Calculated properties

| compound | symmetry | case | method | lowest energy barrier for long-range migration of interstitial Cu [eV] |
|---|---|---|---|---|
| Ce3ThO8 | Pm-3m | ion: Cu, by: interstitial, directions: 1 | r2SCAN (on a learned potential's structures, which DFT didn't relax again where its forces were small, with any size correction from that potential's own relaxations) | 2.56 |